Q: What does GGA-PBE give for SnZn2O3 (I4/mmm)?
A: The calculated band gap is 0.00 eV.

Task: estimate the an optimally tuned hybrid with spin-orbit coupling result for BiHg₂F₅ (Pmc2₁).
Answer: calculated band gap 5.07 eV

Q: What does GW (G0W0 from r2SCAN) give for LiInS₂ (Pna2₁) (start: r²SCAN)?
A: The calculated band gap is 3.89 eV.
In experiments on LiInS2 (Pna21), the band gap is 3.57 eV (298 K).

Q: What does HSE give for AgF₃ (C2/c)?
A: The calculated band gap is 1.34 eV.

Q: What does r²SCAN give for Y₂MgRu₂ (Immm)?
A: The calculated band gap is 0.00 eV.

Q: What does GW (G0W0 from PBE) give for rock-salt CaS?
A: The calculated band gap is 3.96 eV.
In the lab, it shows a band gap of 4.4 eV.

Q: What does HSE give for CsBF₄ (P4₂/nmc)?
A: The calculated band gap is 9.99 eV.

Task: estimate the r²SCAN result for Sc2Mg3Ru (P4/mmm).
Answer: calculated band gap 0.00 eV

Q: What does TASK give for Ga2HfF6 (R-3)?
A: The calculated band gap is 2.52 eV.

Task: estimate the HSE06@PBE result for KN3 (R-3m).
Answer: calculated band gap 5.39 eV

Task: estimate the DD-r2SCANH with spin-orbit coupling result for CaLaO(BO₃) (R3).
Answer: calculated band gap 6.90 eV

Q: What does HSE give for marcasite-type RuTe₂ (Pnnm)?
A: The calculated band gap is 1.08 eV.
Experimentally, RuTe2 (phase not stated) has a band gap of 0.25 eV.

Q: What does HSE give for NbTe₃Br₆ (P1̄)?
A: The calculated band gap is 0.00 eV.

Task: estimate the r2SCAN+U result for Li₅Ni₁₃O₁₈ (I4₁/amd).
Answer: calculated band gap 0.00 eV

Q: What does r2SCAN+rVV10 give for HfGeTe (P4/nmm)?
A: The calculated band gap is 0.00 eV.

Task: estimate the r²SCAN result for Ca₃Tl₅Sb (P6₃/mcm).
Answer: calculated band gap 0.00 eV

Q: What does r2SCAN+D4 give for HAsOBr₂ (P1̄)?
A: The calculated band gap is 3.52 eV.

Q: What does HSE give for Hg₂AuTe₂F (P2₁)?
A: The calculated band gap is 1.92 eV.

Q: What does rev-vdW-DF2 give for ZrSiC2 (R3m)?
A: The calculated band gap is 0.94 eV.

Task: estimate the HSE result for LaCoO₃ (P1̄).
Answer: calculated band gap 2.39 eV
In the lab, LaCoO3 (R-3c) shows a band gap of 0.3 eV.

Task: estimate the r²SCAN result for LiBPO₄F (P2₁).
Answer: calculated band gap 7.31 eV

Task: estimate the HSE06@PBE result for defect chalcopyrite HgIn₂Te₄ (I4̄).
Answer: calculated band gap 1.16 eV
Experimentally, it has a band gap of 0.86 eV (defect chalcopyrite (uncertain), 298 K).

Q: What does HSEsol give for Rb₂PdCl₄ (P4/mmm)?
A: The calculated band gap is 3.34 eV.

Q: What does HSE give for GaO(OH) (Cm)?
A: The calculated band gap is 5.29 eV.
As measured, GaO(OH) (α, orthorhombic, Pnma) has an optical gap of 5.27 eV (direct allowed, sol-gel film on quartz annealed at 300 C, UV-VIS absorption).

Q: What does DD-r2SCANH give for MgF₆ (I4/mmm)?
A: The calculated band gap is 9.30 eV.

Q: What does HSE06@PBE give for AlB₂P₂As (I4̄m2)?
A: The calculated band gap is 1.27 eV.

Q: What does GGA-PBEsol give for MoMg (Pm3̄m)?
A: The calculated band gap is 0.00 eV.

Q: What does DFT-LDA give for Nb₃Mo₃AgAl (Pmm2)?
A: The calculated band gap is 0.00 eV.

Q: What does r²SCAN give for TaWGe (P3m1)?
A: The calculated band gap is 0.00 eV.

Q: What does GGA-PBE give for ErTi₂B₆ (P6/mmm) (remark: 4f levels left out)?
A: The calculated band gap is 0.00 eV.

Task: estimate the GGA-PBE result for cubic Rb₃Sb (Fm3̄m).
Answer: calculated band gap 0.61 eV
Experiment gives it a band gap of 1.0 eV (cubic, Li3Bi type, p-type).

Q: What does HSE give for LiYTeS (R3m)?
A: The calculated band gap is 1.75 eV.